DFT results

## Cs4Mg3H10 (space group #64), copper on the magnesium site (Cu_Mg), Wyckoff position 4a at (0, 0, 0), chemical potentials set by the host's decomposition phases
r2SCAN with HSE06 band edges results
remark: further charges may be stable
E_form at the VBM (q = +3): -1.56 eV
E_form at the VBM (q = +2): -1.02 eV
E_form at the VBM (q = +1): -0.38 eV
E_form at the VBM (q = 0): 2.24 eV
E_form at the VBM (q = -1): 4.84 eV

## W0.744Sn0.256S2 (space group #160), randomly substituted solid solution
r2SCAN+rVV10 results
remark: The semilocal gap was 0.10 eV narrower at other k-points than at the end members' valleys, so the gap is too wide by about that
average volume per atom: 19.5 Å³/atom

## BiCoTe(211) (space group #198), spin polarization neglected
r2SCAN+rVV10 results
remark: may be polar
surface energy γ: 1.05 J/m^2

## TlPaBr6 (space group #148)
HSE06 hybrid DFT results
calculated band-gap energy: 3.04 eV

## HgOsBr6 (space group C2/c)
r2SCAN+rVV10 results
energy above the hull (EAH): 26 meV atom⁻¹
crystal binding energy relative to isolated atoms: 2.59 eV per atom
crystallographic density Dx: 5.94 g/cc
energy of formation including the spin-orbit interaction: -0.314 eV per atom

## Ca2RhPdN (space group #123)
r2SCAN meta-GGA results
electronic density of states at the Fermi level N(EF): 0.41 per eV per atom

## cubic YZn(100)/cubic SrTiO3(100) interface
r2SCAN+rVV10 results
remark: this method failed a lab check: work of separation
work of separation W_sep: 2.98 J/m^2

## Sr3Nd2UAs6 (space group #12)
HSE06 hybrid DFT results
remark: 4f levels left out
calculated minimum direct energy gap: 1.20 eV
calculated Eg (with SOC): 1.03 eV
calculated lowest direct bandgap including spin-orbit interaction: 1.09 eV

## KCrP2Se3S4 (space group C2)
r2SCAN+rVV10 results
average volume per atom: 25.1 Å³/atom

## Ta2Ni contact to AlGaN2(0001)
r2SCAN meta-GGA results
interface energy E_int: 1.06 J/m^2

## ThNF (space group R-3m)
r2SCAN shifted to the HSE06 gap results
direct absorption edge (α = 1 μm⁻¹): 4.10 eV
calculated offset of the absorption onset above the band gap: 0.82 eV
direct absorption edge (α = 10 μm⁻¹): 4.79 eV
589 nm absorption coefficient due to k-conserving transitions: 0.00 per μm
maximum theoretical PV efficiency for a 0.5-micrometer-thick absorber (direct absorption only): 0.9 %

## CuGaSeS (space group #9)
r2SCAN meta-GGA results
NN Cu–S separation: 2.27 Å
NN Ga–S separation: 2.31 Å
NN Ga–Se separation: 2.41 Å

## L10 TiRh(001), half a plane of Rh termination above Ti
r2SCAN meta-GGA results
surface energy γ: 2.40 J/m^2

## chalcopyrite cadmium silicon phosphide, antisite phosphorus on the silicon sublattice (P_Si)
r2SCAN with HSE06 band edges results
0–0 transition energy for hole capture starting from charge state 0: 1.80 eV
average vibrational quantum for hole capture by a center of charge 0: 34 meV
vertical emission energy for radiative hole capture by the 0 state: 1.47 eV

## Ba2SrPt (space group #63)
r2SCAN+rVV10 results
formation energy: -0.48 eV per atom

## Ru2Ir9Co (space group #123), +0.5% (100) biaxial strain
DFT (PBEsol) results
density of states within about 0.4 eV of the Fermi energy: 1.003 states/eV per atom
electron spin polarization in an energy window around EF: -0.92 %
strain-induced change in total energy: 1.355 meV atom⁻¹
mean in-plane stress (negative in compression): 3.231 GPa